Simulation summary

| crystal | space group | theory | remark | result |
|---|---|---|---|---|
| Fe2Ga3 | P-3m1 | DFT-PBEsol | - | cell volume 70.78 Å³; number of formula units Z 1; volume per atom 14.16 Å³ |
| C18H14Cl2N2O2 | P-1 | r2SCAN+rVV10 | - | cell volume 776.7 Å³; number of formula units Z 2 |
| MnFe2Ni | P4/mmm, No. 123 | DFT (LDA) | doubtful | cell volume 40.15 Å³; number of atoms in the cell 4 |
| β-PbO | Pbcm | r2SCAN+rVV10 | - | cell volume 153.8 Å³; number of atoms in the cell 8 |
| IrPtCuAl3 | Pmm2, No. 25 | BEEF-vdW | - | cell volume 101.3 Å³; number of formula units Z 1; volume per atom 16.88 Å³ |
| Ti10CdIn | C2/m, No. 12 | DFT (LDA) | - | cell volume 396.7 Å³; number of formula units Z 2; volume per atom 16.53 Å³ |
| half-Heusler TiNiSb | - | DFT-PBEsol | - | cell volume (12 atoms) 202.6 Å³; volume per atom 16.88 Å³ |
| CH3N3O2Se | P-1, No. 2 | rVV10 | - | cell volume (20 atoms) 235.8 Å³; volume per atom 11.79 Å³ |